Within r2SCAN shifted to the HSE06 gap, TlMgF₅ (C2/c) is found to have a refractive index for 589 nm light polarised parallel to the b-axis of 1.51, a RI at 589 nm (8° from the c axis) of 1.52 and an index of refraction at 589 nm approximately perpendicular to the bc-plane of 1.55.
TaO (Pm-3m) was studied in r2SCAN meta-GGA, where its root-mean-square displacement of Ta along one axis at 298 K equals 0.051 Å and its root-mean-square displacement of O along one axis at 298 K equals 0.064 Å.
ordered Ba₀.₅Sr₀.₅MnSnSb (Amm2) was studied in HISS, where its density of states within about 0.4 eV of the Fermi energy equals 0.253 states/eV per atom, its degree of spin polarisation around EF equals -0.52 %, its largest on-site spin moment equals 4.654 μB and its ΔH_mix relative to BaMnSnSb (Cmcm) and SrMnSnSb (Cmcm) equals 3.890 meV atom⁻¹.
Cs₃Ce₂PuTe₆ (C2/m) was studied in r2SCAN+rVV10, where its E above hull equals 0.0 meV atom⁻¹, its cohesive energy of the solid equals 4.09 eV atom⁻¹, its theoretical density equals 5.61 g/cm^3 and its heat of formation with spin-orbit effects included equals -1.595 eV atom⁻¹.
Within r2SCAN meta-GGA, LaHg₂ (P6/mmm) is found to have a total magnetic moment per atom of 0.1 μB per atom.
BaPb2O3 (Immm) was studied in DFT (PBEsol) (remark: doubtful), where its average ε∞ equals 8.768 and its n_avg (long-wavelength limit, mean over directions) equals 2.961.
Within MACE-MPA-0 (machine-learned potential), Mg4P6N12S (I-43m) is found to have a lowest optical phonon frequency at Γ (imaginary shown as negative) of 165.2 1/cm.
Within PBEsol+DMFT, Rh6CoNi (P4/mmm) (1 + 1 superlattice) is found to have a calculated Eg of 0.0 eV.
a triclinic HfZrO₄(001) [baddeleyite (001)]/trigonal La₂O₃(01-11) junction was studied in r2SCAN+rVV10 with HSE06 band edges, where its VBO (film relative to the substrate) equals -0.51 eV and its CBO (film relative to the substrate) equals -0.41 eV.
Within HSE06 hybrid DFT, Cs₂NaBAs₂ (C2/m) is found to have a calculated Eg^dir of 2.45 eV and a calculated Eg (with SOC) of 2.17 eV.
Within r2SCAN meta-GGA, Sr₂Ni₁₂P₇ (P-6) is found to have a calculated Eg of 0.0 eV.
Within r2SCAN+rVV10, Cs₄PbSn₃Cl₁₂ (Im-3m) is found to have an asymmetry parameter of the electric field gradient at Sn of 0.00.
Within r2SCAN meta-GGA, CaPtAs (I4₁md) is found to have a 450 nm reflectance of 40 %, a 550 nm reflectance of 43 %, a 633 nm reflectance of 40 % and a 650 nm reflectance of 40 %.
Within HSE06 hybrid DFT, SnBi2HfO6 (R3) is found to have a calculated Eg of 2.6 eV.
C8H9BO5 (P-1) was studied in r2SCAN+rVV10, where its electron effective mass along a direction 3° from [100] equals 2.1 m_0, its electron effective mass in a direction tilted 10 degrees from the perpendicular to the ab plane equals 11 m_0 and its effective mass of electrons normal to the (010) plane equals 20 m_0.
Within r2SCAN meta-GGA, the (101) surface of chalcopyrite BeSiAs2 (I-42d) (ending in half a plane of As over Be) is found to have a mean E_surf of 1.15 J m⁻², an offset of the empty surface band minimum below the bulk CBM of 0.88 eV and a mean tensile surface stress τ (in-plane average) of 2.7 N/m.
La2CuAlS5 (Cmc21) was studied in r2SCAN meta-GGA, where its na equals 2.717, its refractive index nb (E ∥ b) equals 2.680 and its nc equals 2.687.
BaLa₂Ag₂In₂ (R-3m) was studied in r2SCAN meta-GGA, where its absolute value of the nuclear quadrupole coupling constant of indium equals 77.5 MHz and its highest-frequency In NQR line equals 12.9 MHz.
Within r2SCAN meta-GGA, Sr₃Ni₂In₃ (Cmcm) is found to have a Drude plasma energy ħΩ_p of 2.94 eV, a root-mean-square Fermi velocity of 4.16 ×10⁵ m/s, a ρ0λ product of 25.3 ×10⁻¹⁶ Ω m², an ωp,min of 1.40 eV, a largest principal value of ωp of 4.34 eV and a resistivity scaling figure of merit ρλ for the best axis of 11.7 ×10⁻¹⁶ Ω m².
Cd₂ZnO₃ (Cc) was studied in r2SCAN meta-GGA, where its shortest bond length from Zn to its first coordination sphere equals 1.966 Å and its longest Zn bond length in the first coordination shell equals 1.986 Å.
ordered Hg₀.₂₅Zn₀.₇₅Se (Pmn2₁) was studied in r2SCAN and r2SCAN+rVV10, where its largest linear electro-optic coefficient equals 4.83 pm/V, its maximum n³r equals 94.9 pm/V and its largest n³r divided by the dielectric constant along the field equals 8.11 pm/V.
Within an index that was given by hand, FeIr₆Ga₅ (Immm) (gap: HSE06) (remark: with an index that was given by hand) is found to have a mask-induced best-focus difference between two pitches of 11.1 nm, a thickness for OD 3 at 193 nm of 46 nm, a contrast of the reticle's dense line/space pattern of 92.0 %, a 193 nm refractive index (RI) of the film of 1.27 and a 193 nm k value of the film of 2.37.
Within r2SCAN+U and HSE06, FeGa₂(PO₄)₃ (C2) is found to have an electronic contribution to the dielectric constant of 2.68, an ε_ion of 3.10, a refr. index of 1.64, a birefringence δ of 0.047, a reflectance in the transparent region below the gap of 0.058 and a high-frequency polarizability α∞ of 20.3 Å³ per formula unit.
Within HSE06 hybrid DFT, CaHgBr₂ (R-3m) (remark: doubtful) is found to have a me* of 0.45 m_0.